Simulation summary

compound & symmetry & method & Se 4p orbital occupancy per atom & occupied Se 4p band center relative to the valence band maximum [eV] \\
\hline
CePbLi2Se4 & P2/m & r2SCAN & 4.7 & -2.13 \\